Calculations on Fe on Er's site in NaErS2 (R-3m) with r²SCAN with HSE06 band edges yield a unpaired electrons outside 4f shells (charge +2) of 3, a unpaired electrons outside 4f shells (charge +1) of 4, a unpaired electrons outside 4f shells (charge 0) of 5 and a unpaired electrons outside 4f shells (charge -1) of 4.

With r²SCAN with HSE06 band edges, we obtain for a Tb-on-Ge substitution in α-quartz germanium oxide (P3121) (remark: further charges may be stable) a unpaired electrons outside 4f shells (charge +3) of 0.00, a unpaired electrons outside 4f shells (charge +2) of 1, a unpaired electrons outside 4f shells (charge 0) of 1 and a unpaired electrons outside 4f shells (charge -1) of 0.00.

With r²SCAN with HSE06 band edges, we obtain for Sn on Tb's site in Tb3CuSnS7 (P63) a unpaired electrons outside 4f shells (charge +1) of 0.00, a unpaired electrons outside 4f shells (charge 0) of 1 and a unpaired electrons outside 4f shells (charge -1) of 0.00.

Calculations on a Tb_Sr center in tetragonal MoO6Sr2Zn with r²SCAN with HSE06 band edges (remark: further charges may be stable) yield a unpaired electrons outside 4f shells (charge +1) of 0.00 and a unpaired electrons outside 4f shells (charge 0) of 1.

With r²SCAN with HSE06 band edges, we obtain for a Dy_Zr center in N2O3Zr3 (Cmcm) (4c site (0, 0.19, 0.25)) (remark: further charges may be stable) a unpaired electrons outside 4f shells (charge 0) of 1 and a unpaired electrons outside 4f shells (charge -1) of 0.00.

Calculations on a Nd_Ca center in calcium magnesium nitride (P-3m1) with r²SCAN with HSE06 band edges (remark: further charges may be stable) yield a unpaired electrons outside 4f shells (charge +1) of 0.00 and a unpaired electrons outside 4f shells (charge 0) of 1.

Calculations on a Gd_Ca center in layered perovskite Ca3O7Ti2 (4a (0, 0.25, 0)) with r²SCAN with HSE06 band edges (remark: further charges may be stable; Its formation energy is below zero at every Fermi level, so either the crystal takes up this defect in bulk, or a competing phase that would limit it isn't listed, or that is only the error of Gd's chemical potential) yield a unpaired electrons outside 4f shells (charge +1) of 0.00 and a unpaired electrons outside 4f shells (charge 0) of 1.

With r²SCAN with HSE06 band edges, we obtain for a Pr_Zn center in As4BeSi2Zn (I-4) a unpaired electrons outside 4f shells (charge +1) of 0.00, a unpaired electrons outside 4f shells (charge 0) of 1 and a unpaired electrons outside 4f shells (charge -1) of 0.00.